BaSr3Sb2O (space group I4mm) | HSE06+SOC | thermoelectric power of the undoped crystal at 600 K with density-of-states scattering: -603 uV/K | thermoelectric power of the undoped crystal at 900 K with density-of-states scattering: -439 uV/K
trigonal Be₂CaAs₂ (space group P3̄m1) | HSE06+SOC | thermoelectric power of the undoped crystal at 600 K with density-of-states scattering: 860 uV/K | thermoelectric power of the undoped crystal at 900 K with density-of-states scattering: 546 uV/K
triclinic AuCu₃S₂ (space group P1) | HSE06+SOC | thermoelectric power of the undoped crystal at 600 K with density-of-states scattering: -115 uV/K | thermoelectric power of the undoped crystal at 900 K with density-of-states scattering: -117 uV/K
triclinic PdTeI₂ (space group P1̄) | HSE06+SOC | thermoelectric power of the undoped crystal at 300 K with density-of-states scattering: -325 uV/K | thermoelectric power of the undoped crystal at 600 K with density-of-states scattering: -227 uV/K | thermoelectric power of the undoped crystal at 900 K with density-of-states scattering: -186 uV/K
tetragonal Sn₂PtFeTa₂ (space group I4̄2d) | r2SCAN+SOC (remark: The undoped crystal's own electrons and holes change the coefficient by 10 μV/K or more up to 10¹⁹ per cm³ at 900 K, and the second set's often at heavier doping and lower temperature too. Those values hang on the gap, and on giving electrons and holes the same relaxation time. HSE06 gives these bands a gap of 1.33 eV) | thermoelectric power of the undoped crystal at 600 K with density-of-states scattering: -761 uV/K | thermoelectric power of the undoped crystal at 900 K with density-of-states scattering: -493 uV/K
monoclinic Hg₂MgTe₃ (space group Cc) | HSE06+SOC | thermoelectric power of the undoped crystal at 600 K with density-of-states scattering: -636 uV/K | thermoelectric power of the undoped crystal at 900 K with density-of-states scattering: -419 uV/K
hexagonal PdLaP (space group P6₃/mmc) | r2SCAN+SOC (remark: The undoped crystal's own electrons and holes change the coefficient by 10 μV/K or more up to 10²⁰ per cm³ at 300 K, up to 10²¹ at 600 K and up to 10²¹ at 900 K, and the second set's often at heavier doping and lower temperature too. Those values, of which some even have their sign reversed, hang on the overlap, and on giving electrons and holes the same relaxation time. r2SCAN can close a real gap. HSE06 gives these bands no gap) | thermoelectric power of the undoped crystal at 300 K with density-of-states scattering: 26 uV/K | thermoelectric power of the undoped crystal at 600 K with density-of-states scattering: 50 uV/K | thermoelectric power of the undoped crystal at 900 K with density-of-states scattering: 60 uV/K
trigonal YSiTe₃ (space group P3̄1m) | HSE06+SOC | thermoelectric power of the undoped crystal at 600 K with density-of-states scattering: -158 uV/K | thermoelectric power of the undoped crystal at 900 K with density-of-states scattering: -160 uV/K
AgHg2InS4 (space group Cm) | r2SCAN+SOC (remark: The undoped crystal's own electrons and holes change the coefficient by 10 μV/K or more up to 10¹⁹ per cm³ at 300 K, up to 10²⁰ at 600 K and up to 10²⁰ at 900 K, and the second set's often at heavier doping and lower temperature too. Those values, of which some even have their sign reversed, hang on the gap, and on giving electrons and holes the same relaxation time. r2SCAN usually makes a gap too narrow. HSE06 gives these bands a gap of 0.68 eV) | thermoelectric power of the undoped crystal at 300 K with density-of-states scattering: -112 uV/K | thermoelectric power of the undoped crystal at 600 K with density-of-states scattering: -71 uV/K | thermoelectric power of the undoped crystal at 900 K with density-of-states scattering: -60 uV/K
monoclinic SnRhS (space group P2₁/c) | r2SCAN+SOC (remark: The undoped crystal's own electrons and holes change the coefficient by 10 μV/K or more up to 10¹⁸ per cm³ at 300 K, up to 10¹⁹ at 600 K and up to 10²⁰ at 900 K, and the second set's often at heavier doping and lower temperature too. Those values hang on the gap, and on giving electrons and holes the same relaxation time. r2SCAN usually makes a gap too narrow. HSE06 gives these bands a gap of 0.53 eV) | thermoelectric power of the undoped crystal at 300 K with density-of-states scattering: 456 uV/K | thermoelectric power of the undoped crystal at 600 K with density-of-states scattering: 266 uV/K | thermoelectric power of the undoped crystal at 900 K with density-of-states scattering: 190 uV/K
monoclinic SnHgS (space group P2₁/m) | r2SCAN+SOC (remark: The undoped crystal's own electrons and holes change the coefficient by 10 μV/K or more up to 10²⁰ per cm³ at 300 K, up to 10²⁰ at 600 K and up to 10²⁰ at 900 K, and the second set's often at heavier doping and lower temperature too. Those values hang on the overlap, and on giving electrons and holes the same relaxation time. r2SCAN can close a real gap. HSE06 gives these bands no gap) | thermoelectric power of the undoped crystal at 300 K with density-of-states scattering: 23 uV/K | thermoelectric power of the undoped crystal at 600 K with density-of-states scattering: 26 uV/K | thermoelectric power of the undoped crystal at 900 K with density-of-states scattering: 24 uV/K
tetragonal Ga₃Ir (space group P4₂/mnm) | r2SCAN+SOC (remark: The undoped crystal's own electrons and holes change the coefficient by 10 μV/K or more up to 10²⁰ per cm³ at 300 K, up to 10²⁰ at 600 K and up to 10²¹ at 900 K, and the second set's often at heavier doping and lower temperature too. Those values, of which some even have their sign reversed, hang on the gap, and on giving electrons and holes the same relaxation time. HSE06 gives these bands no gap) | thermoelectric power of the undoped crystal at 300 K with density-of-states scattering: -76 uV/K | thermoelectric power of the undoped crystal at 600 K with density-of-states scattering: -58 uV/K | thermoelectric power of the undoped crystal at 900 K with density-of-states scattering: -57 uV/K